## Ce1 Mg1 S3 Tl1 (Pnma)
r2SCAN+rVV10 results
volume magnetization μ0M: 0.079 T